Calculated properties

BLYP predicts that GdPd [Cmcm, orthorhombic] (remark: in its own antiferromagnetic order) has a total magnetic moment per formula unit of 0.00 Bohr magnetons.

PBEsol predicts that MgNiGaO4 [Imma] (remark: another spin order may be lower) has a total magnetic moment per formula unit of 0.97 Bohr magnetons.

r2SCAN+rVV10 gives Sr5Au4Te3 [P-3m1] a total magnetic moment per formula unit of 0.00 Bohr magnetons.

r2SCAN gives RbBa2IO6 [R-3] a total magnetic moment per formula unit of 0.00 Bohr magnetons.

r2SCAN+rVV10 predicts that TlAgZnTe2 [I-4m2, tetragonal] has a total magnetic moment per formula unit of 0.00 Bohr magnetons.

r2SCAN gives MnFeB8 [P2/m] (remark: another spin order may be lower) a total magnetic moment per formula unit of 0.52 Bohr magnetons.

r2SCAN gives CoRuF8 [C2/m] a total magnetic moment per formula unit of 5.0 Bohr magnetons.

r2SCAN predicts that TlAsO3 [R-3, rhombohedral] has a total magnetic moment per formula unit of 0.00 Bohr magnetons.

r2SCAN gives ZrMo2Fe9 [R-3m, rhombohedral] a total magnetic moment per formula unit of 20.86 Bohr magnetons.

HSEsol predicts that LuGaN2 [P3m1, trigonal] has a total magnetic moment per formula unit of 0.00 Bohr magnetons.

HSE06 gives Ag3F2 [C2/m, monoclinic] a total magnetic moment per formula unit of 0.00 Bohr magnetons.

r2SCAN+rVV10 gives BaB2Se6 [Cmce, orthorhombic] a total magnetic moment per formula unit of 0.00 Bohr magnetons.